First-principles data

## Rb2Fe5O9 (P-3m1, no. 164)
r²SCAN+U results
cell volume V: 218.1 Å³
number of formula units Z: 1
volume per atom: 13.63 Å³

## rutile PtO2 (P42/mnm, no. 136)
PBEsol results
remark: doubtful
unit cell volume (Z = 2): 65.04 Å³

## Nb5Ru6Pd (Immm)
r2SCAN results
unit cell volume: 373.4 Å³
number of atoms in the cell: 24

## B2 NiZr
r2SCAN results
unit cell volume: 32.52 Å³
number of formula units Z: 1

## Ni2In-type MnNiGa
r2SCAN results
unit cell volume (Z = 2): 77.82 Å³
volume per atom: 12.97 Å³

## ZnTe (P6422, no. 181)
WC results
unit cell volume (Z = 3): 149.2 Å³

## Ca2CuO3 (Immm, no. 71)
HSE06 results
conventional cell volume (Z = 2): 149.7 Å³

## RbTaN2 (I-42d)
r2SCAN results
cell volume V: 314.2 Å³
number of formula units Z: 4
volume per atom: 19.64 Å³

## Ir2Bi2SeS (P21)
PET-MAD-S 1.6 (machine-learned potential) results
unit-cell volume: 246.8 Å³
number of formula units Z: 2
volume per atom: 20.56 Å³

## HfTa3Mo4 (P4/mmm, no. 123)
r2SCAN results
unit cell volume: 136.0 Å³
number of atoms in the cell: 8

## Cd4SSe2Te (Cmmm)
HSE06 results
unit cell volume: 376.5 Å³
number of formula units Z: 2

## Hf2Zr4Si3 (Amm2, no. 38)
PBEsol results
unit cell volume (18 atoms): 341.8 Å³

## Z phase (NbCrN)
HISS results
unit cell volume: 64.68 Å³
number of formula units Z: 2

## WSn2 (Fddd)
PBEsol results
conventional cell volume: 983.8 Å³
number of atoms in the cell: 48

## Au2SnS2Te (Cmc21, no. 36)
PBEsol results
volume of the conventional unit cell (Z = 4): 643.1 Å³
volume per atom: 26.80 Å³

## rutile NbO2 (P42/mnm, no. 136)
LDA results
unit-cell volume (Z = 2): 70.48 Å³

## BaNiGa3 (I4mm, no. 107)
PBEsol results
volume of the unit cell: 200.8 Å³
number of atoms in the cell: 10

## LiNbF6 (R-3, no. 148)
r2SCAN results
cell volume (hexagonal axes): 322.1 Å³
number of atoms in the cell: 24

## Co2Cu3 (R-3m, no. 166)
PET-OMat-S (machine-learned potential) results
cell volume (hexagonal axes, 15 atoms): 171.1 Å³

## rhombohedral SrUO4
r²SCAN+rVV10 results
volume of the conventional unit cell (hexagonal axes, Z = 3): 244.4 Å³

## Ag2MgGeTe4 (I-4, no. 82)
PBEsol0 results
volume of the conventional unit cell: 492.4 Å³
number of formula units Z: 2
volume per atom: 30.78 Å³

## PbZrS2F2 (P4mm, no. 99)
PBEsol results
volume of the unit cell (6 atoms): 100.6 Å³
volume per atom: 16.77 Å³

## MgBe2ZnSe4 (P-42m, no. 111)
PET-OMat-S (machine-learned potential) results
volume of the unit cell (8 atoms): 168.9 Å³
volume per atom: 21.11 Å³

## Ba3Ti4F18 (R3, no. 146)
r2SCAN results
unit-cell volume (hexagonal axes): 1083 Å³
number of formula units Z: 3

## MgCd4HgSe4S2 (Cm)
AM05 results
volume of the unit cell: 656.2 Å³
number of formula units Z: 2
volume per atom: 27.34 Å³

## CoGe7 (P-43m, no. 215)
r2SCAN results
cell volume: 175.8 Å³
number of formula units Z: 1

## S (P3121, no. 152)
rSCAN results
remark: doubtful: it relaxed to a cell whose proportions differ from the given one's by over 8%
volume of the conventional unit cell: 80.24 Å³
number of atoms in the cell: 3
volume per atom: 26.75 Å³

## CdZn3Se2Te2 (Cm, no. 8)
PBEsol+D3(BJ) results
cell volume V: 410.8 Å³
number of formula units Z: 2
volume per atom: 25.68 Å³

## SrNb2O4 (Pbcm, no. 57)
r2SCAN results
volume of the conventional unit cell (Z = 4): 375.2 Å³

## MnFe2Pt2Co (P4/mmm, no. 123)
r2SCAN results
cell volume (Z = 1): 80.82 Å³
volume per atom: 13.47 Å³

## AuSi4Sb2 (C2/m, no. 12)
PBEsol results
unit-cell volume: 296.1 Å³
number of atoms in the cell: 14
volume per atom: 21.15 Å³

## In4Cu4BiSb3 (P-43m)
r2SCAN results
conventional cell volume (Z = 1): 270.7 Å³
volume per atom: 22.56 Å³